DFT results

crystal	space group	system	method	cubic force at classical thermal amplitudes (% of harmonic)	Γ_4ph as a percentage of Γ_total for heat-carrying phonons	100 × κC/(κP + κC)
CoMoTeO6	No. 18	300 K	r²SCAN+U+rVV10	15	10	16
Hf2ZrNi4As4	No. 6	600 K	DFT (r2SCAN)	23	7	10
AlVO3	No. 11	600 K	r²SCAN+U	19	5	6
antifluorite Na2S	Fm-3m	at 300 K	DFT (r2SCAN)	26	17	2
CaSc2O4 (calcium scandate)	No. 62	300 K	DFT (r2SCAN)	13	9	10
CdSeO3 (cadmium selenite)	No. 62	600 K	DFT (r2SCAN)	22	13	21
NaLaSe2	No. 166	300 K	r²SCAN+rVV10	21	13	3
ordered Rb0.5Li0.5LaSe2	No. 63	600 K	r²SCAN+rVV10	29	22	17
aluminogermanate sodalite Li4Al3Ge3O12Cl	-	600 K	DFT (r2SCAN)	22	16	19
orthorhombic perovskite neodymium scandate	-	300 K	DFT (r2SCAN)	14	11	8
Ca2CrN3	No. 2	600 K	DFT (r2SCAN)	20	12	17
AgAsO4	No. 15	600 K	DFT (r2SCAN)	22	28	11
Mg3CrN4	No. 31	600 K	DFT (r2SCAN)	20	7	5
BaSr2CaSb2O	No. 107	300 K	r²SCAN+rVV10	17	10	5
Cu2Mg11O13	C2/m	at 300 K	DFT (r2SCAN)	13	9	7
HfTi2Ni4Sb4	No. 121	300 K	DFT (r2SCAN)	14	2	1